Calculated properties

- Ge4Hf2TaTiV4 (Amm2, #38): r2SCAN unit-cell volume (24 atoms) 377.7 Å³
- N3NbO2Ti2 (Cmcm, #63): PBEsol unit-cell volume 373.4 Å³, number of formula units Z 4, volume per atom 11.67 Å³
- HfN2TaTi2 (Pm, #6): r2SCAN unit-cell volume (Z = 1) 79.50 Å³
- InN4SnZr4 (Cm, #8): r2SCAN unit-cell volume (20 atoms) 322.2 Å³
- In2SeTe (Cm, #8): rev-vdW-DF2 unit-cell volume 529.2 Å³, number of formula units Z 4
- AlCuPt2 (Cmmm, #65): TM unit-cell volume 109.0 Å³, number of formula units Z 2
- stannite Cu2SiTe4Zn (I-42m, #121): r2SCAN unit-cell volume 425.4 Å³, number of formula units Z 2
- O4SiZr (F-43m, #216): MACE-MPA-0 (machine-learned potential) unit-cell volume (24 atoms) 579.2 Å³, volume per atom 24.13 Å³
- Ti3CTe (C2/m): r2SCAN+rVV10 unit-cell volume 305.0 Å³, number of atoms in the cell 20
- In3LiSe4 (Pm-3m, #221): r2SCAN unit-cell volume 186.1 Å³, number of atoms in the cell 8, volume per atom 23.26 Å³
- VCu3O6 (Cmc21): r2SCAN unit-cell volume 499.7 Å³, number of atoms in the cell 40
- purple gold (Al2Au): r2SCAN+D3(BJ) unit-cell volume (12 atoms) 213.5 Å³, volume per atom 17.79 Å³